crystal & symmetry & theory & total spin moment [μB/formula unit] \\
\hline
Cs2Mn4SnAs2 & I4/mmm & r2SCAN+rVV10 & 0.00 \\